formula, space group, theory, result
Nb2VCN2, Amm2, PBEsol+DMFT, Sommerfeld parameter γ 8.508 mJ/(mol K²)
KMgBO3, "P2_13, #198", r2SCAN, phonon entropy S_ph(50 K) 7.2 J/(mol K); phonon entropy S_ph(100 K) 29.4 J/(mol K); phonon entropy S_ph(200 K) 75.0 J/(mol K); phonon entropy S_ph(298 K) 112.2 J/(mol K); phonon entropy S_ph(600 K) 194.4 J/(mol K); phonon entropy S_ph(1000 K) 264.0 J/(mol K)